According to DFT-PBEsol, orthorhombic PtFe2CrZr8 [C222, #21] has a unit cell volume (Z = 2) of 448.4 Å³. According to DFT-PBEsol, trigonal Zn4S3Se [P3m1, #156] has a volume of the conventional unit cell of 160.1 Å³ and a number of formula units Z of 1. According to DFT-r2SCAN, Hf2CSe [P63/mmc] has a unit cell volume (Z = 2) of 126.9 Å³. At the PET-OMat-S (machine-learned potential) level, hexagonal HfKAsCl2 [P-6m2, #187] shows a cell volume (Z = 1) of 153.0 Å³. According to PET-OMAD-S (machine-learned potential), tetragonal ordered W0.75Mo0.25O3 [I4mm, #107] has a unit cell volume of 445.5 Å³ and a number of atoms in the cell of 32. According to DFT-HSE06, cubic cesium metaborate [Fd-3m, #227] has a volume of the conventional unit cell of 374.4 Å³ and a number of atoms in the cell of 32. According to r2SCAN+U, cubic manganese orthogermanate [Fd-3m, #227] has a conventional cell volume of 626.6 Å³ and a number of formula units Z of 8. At the SCAN level, vacancy-ordered double perovskite Rb2SnCl6 [Fm-3m] shows a cell volume V of 1035 Å³, a number of formula units Z of 4 and a volume per atom of 28.74 Å³. At the DFT-HSE06 level, LiMnSiO4 [Pc] shows a unit-cell volume of 173.7 Å³ and a number of formula units Z of 2. According to r2SCAN+rVV10, trigonal Ru2NbHfN4 [P3m1, #156] has a unit cell volume of 97.61 Å³, a number of atoms in the cell of 8 and a volume per atom of 12.20 Å³. According to r2SCAN+rVV10, monoclinic CeTl4S4 [C2/m, #12] has a cell volume of 500.4 Å³ and a number of atoms in the cell of 18. At the DFT-r2SCAN level, CrB-type AlZr [Cmcm, #63] shows a unit cell volume (8 atoms) of 156.9 Å³ and a volume per atom of 19.62 Å³.